DFT results

compound, symmetry, system, functional, remark, result
rutile germanium dioxide, P4_2/mnm, "C_i diffusion, 2+ charge state", r2SCAN meta-GGA, -, 3D migration barrier 3.16 eV
corundum alumina, -, "Sc–vacancy pair moving on the Al sublattice, 3- charge state", RPA+ on r²SCAN's orbitals, this method missed its lab check, 3D migration barrier 2.64 eV
wurtzite aluminum nitride, -, "S_i diffusion, 2- charge state", CCSD(T) embedded in RPA+, "r2SCAN's barrier changed by +0.35 eV from the smaller supercell to the larger, so it may not be converged in the cell's size; r2SCAN's value in the smaller cell, where this and the later corrections are taken, differs from the larger cell's by 0.38 eV; this method missed its lab check", migration barrier in the (0 0 1) plane 1.16 eV
SiO2, P3221, "Pt migration by the interstitial mechanism, α-quartz, charge 0", r2SCAN meta-GGA, -, [0 0 1] migration barrier 0.49 eV; upper bound to the energy barrier for migration in three dimensions 1.19 eV
zinc-blende ZnS, -, "Au_i diffusion, 1+ charge state", RPA+ on HSE06's orbitals, this method missed its lab check, 3D migration barrier 0.64 eV